First-principles data

Ag2GeBr6 (R-3) by r²SCAN+rVV10 => unit cell volume (hexagonal axes, 27 atoms) 716.3 Å³
Sr2SnPtO6 (Fm-3m) by optB88-vdW => unit cell volume (40 atoms) 540.0 Å³
AlB4N5 (I-4) by PBE0 => unit cell volume (20 atoms) 132.5 Å³
Zr2Nb2MoAl (Cmcm) by r2SCAN => unit cell volume 455.5 Å³, number of formula units Z 4
Mg2ZrO4 (Imma) by PBEsol => unit cell volume 330.5 Å³, number of formula units Z 4, volume per atom 11.80 Å³
Be2Ta3N4 (P63/mmc) by r2SCAN => unit cell volume (18 atoms) 167.8 Å³
Pt3Pd (Cmmm) by PBEsol => unit cell volume (8 atoms) 119.1 Å³
CaMg2Sb2 (C2/m) by AM05 => unit cell volume (10 atoms) 282.4 Å³
V2SiSe5 (P1) by r²SCAN+rVV10 => unit cell volume (80 atoms) 1866 Å³
BeMg3SeTe3 (Cm) by vdW-DF3-opt1 => unit cell volume 457.1 Å³, number of atoms in the cell 16
TiSn2S2TeSe3 (Cm) by rev-vdW-DF2 => unit cell volume 453.5 Å³, number of atoms in the cell 18
TiTaN2 (P3m1) by PET-MAD-S 1.6 (machine-learned potential) => unit cell volume 49.55 Å³, number of formula units Z 1
In2W3O12 (Pbcn) by PBEsol => unit cell volume (68 atoms) 1288 Å³
PtNiSi2 (Pmn21) by PBEsol => unit cell volume (8 atoms) 108.4 Å³
WV3N4 (Cmm2) by PBEsol => unit cell volume (Z = 2) 140.6 Å³
Ni13Ga9 (C2/m) by r2SCAN => unit cell volume (44 atoms) 525.8 Å³